Computed values

Compound & Symmetry & Functional & Volume of the conventional unit cell [Å³] & Number of formula units Z \\
\hline
NaFe4Sb12 & Im-3 & PET-OMat-S (machine-learned potential) & 780.5 & 2 \\